Within DFT (PBE), hexagonal CrHfGe in P6̄2m is found to have a formation enthalpy of -0.42 eV atom⁻¹.
Within r2SCAN+rVV10, monoclinic Sc₄CI₅ in C2/m is found to have a volume of 27.6 Å^3/atom.
cubic RbICl₂ in Pa3̄ was studied in r2SCAN+rVV10, where its conduction-band density of states effective mass equals 12.76 m_0, its electron effective mass in the lightest direction equals 4.78 m_0, its heaviest principal electron mass equals 4.78 m_0, its energy of the next band above the CBM at the same k-point, relative to the CBM equals 0.00 eV, its hole density-of-states effective mass equals 12.04 m_0 and its mh* along the lightest direction equals 3.98 m_0.
Within r2SCAN meta-GGA, Zn2GeSe4 in I-4 is found to have an electron Fröhlich coupling constant α of 0.38, a large electron polaron binding energy of 10.5 meV, a Fröhlich polaron coupling constant αh of valence-band holes of 0.73, a large hole polaron binding energy of 20.1 meV, an average energy of the polar LO modes of 27 meV and a high-frequency relative permittivity used in polaron modelling of 7.18.
Within DFT (PBE), cubic AgMgSrN in F4̄3m (remark: doubtful: the gap is so narrow that the bands may be crossed or inverted) is found to have a calculated Eg of 0.10 eV.
triclinic CrMnF₆ in P1̄ was studied in DFT (PBE), where its volume equals 12.8 Å^3/atom.
Within r2SCAN meta-GGA, tetragonal CdPt₂Ni₂ in I4/mmm is found to have a G-modulus of 58 GPa and an elastic modulus of 159 GPa.
orthorhombic Cd₃AsAt₃ in Pmm2 was studied in r2SCAN+rVV10, where its crystallographic density Dx equals 6.50 g/cc and its energy above the lowest-energy combination of other phases equals 7 meV atom⁻¹.
tetragonal Hg₃PtBa₄ in P4/mmm was studied in r2SCAN+rVV10, where its calculated Eg equals 0.00 eV.
Within DFT (PBE), hexagonal IrOs₃Zr₂ in P6₃/mmc is found to have a volume of 17.0 Å^3/atom.
Within DFT (PBE), ZrCrB4 in Cmmm is found to have a G-modulus of 215 GPa and an elastic modulus of 503 GPa.
monoclinic SnTiS₃ in P2₁/c was studied in HSE06 hybrid DFT, where its calculated Eg equals 0.17 eV.